Computed values

crystal, symmetry, system, theory, remark, result
GdAuSn, P63mc, -, DFT (r2SCAN), -, average QTAIM charge of Gd 1.57 e; average QTAIM charge of Au -1.30 e; average QTAIM charge of Sn -0.27 e
monoclinic Li2CdI4, C2/m, -, DFT-PBEsol, -, frequency of the lowest Γ-point optical mode (negative values denote imaginary frequencies) 35.08 cm-1; mean electronic dielectric constant ε_∞ 4.466; zero-frequency electronic refractive index (directional average) 2.113
Mn2CdGa, P4/mmm, -, DFT (r2SCAN), -, magnetization M 1.90 μB per atom
tetragonal Ta4MoIr5, P4/mmm, -, DFT (r2SCAN), -, mean atomic volume 15.6 Å3/atom
monoclinic Na2PaTaN4, P2/m, -, DFT (r2SCAN), -, protactinium 6d occupation number per atom 1.9; Pa 6d-band center vs. VBM (occupied states) -3.68 eV; protactinium 5f occupation number per atom 1.6; Pa 5f-band center vs. VBM (occupied states) -2.08 eV; tantalum 5d occupation number per atom 2.6; Ta 5d-band center vs. VBM (occupied states) -3.68 eV
hexagonal MoO3, P63/m, "Ta_Mo center, in equilibrium with the host's decomposition products", r²SCAN with HSE06 band edges, -, energy of formation for net charge +3 with the electron chemical potential at the VBM -0.47 eV; energy of formation for net charge 0 with the electron chemical potential at the VBM 2.24 eV; energy of formation for net charge -1 with the electron chemical potential at the VBM 4.20 eV
rhombohedral ZnSe, R3m, electron carriers, r²SCAN with spin–orbit coupling, -, "Seebeck coefficient (1e+18 cm⁻³ doping, 300 K) -236 μV/K; Seebeck coefficient (1e+19 cm⁻³ doping, 300 K) -82 μV/K; Seebeck coefficient (1e+20 cm⁻³ doping, 300 K) -24 μV/K"
tetragonal ScPt7Ge2, I4/mmm, -, DFT (r2SCAN), -, scandium 3d occupation number per atom 1.8; occupied Sc 3d band center relative to the Fermi level -3.11 eV; platinum 5d occupation number per atom 9.0; occupied Pt 5d band center relative to the Fermi level -3.48 eV; germanium 4s occupation number per atom 1.4; occupied Ge 4s band center relative to the Fermi level -10.13 eV
tetragonal Y4RuCu3(110) slab, P4/mmm, 9.6 Å thick layer, hybrid DFT (HSE06), -, DOS within ~0.2 eV of E_F 0.663 states/eV per atom
antimony-tellurium glass (13 at.% Sb and 87 at.% Te), -, -, r²SCAN+rVV10, a learned potential made the glass, harmonic lattice specific heat C_V at 500 K 0.195 kJ/(kg K); harmonic lattice specific heat C_V at 600 K 0.196 kJ/(kg K)
cubic Mn2Rh6B, Fm-3m, -, DFT (r2SCAN), -, CIELAB lightness L* 82; a* coordinate in CIELAB color space 2; b* value 3; CIELAB chroma 3
triclinic Sc4Te5S, P-1, -, hybrid DFT (HSE06), -, mean atomic volume 28.2 Å3/atom
orthorhombic Hf3Ta3Si4, Amm2, [100] axis strained uniaxially by +2%, DFT (LDA), -, DOS within ~0.2 eV of E_F 0.316 states/eV per atom
orthorhombic BaPdAl4, Pmma, -, DFT (r2SCAN), -, d_NN(Pd–Al) 2.39 angstrom; d_NN(Ba–Pd) 3.40 angstrom
orthorhombic Nb2Pd4InGa, Pmmm, +4.5% [001]/[100] shear strain, hybrid DFT (HSE06), -, DOS within ~0.2 eV of E_F 0.507 states/eV per atom; E_strain 9.433 meV per atom; shear component of the stress tensor 4.176 GPa
tetragonal Ta4Co5As5, I-4, "Sn_As center, at (0.09, 0.21, 0.75), Wyckoff 8g, synthesis conditions most conducive to this defect", r²SCAN with HSE06 band edges, further charges may be stable, defect formation energy E^f for a mid-gap Fermi level 0.74 eV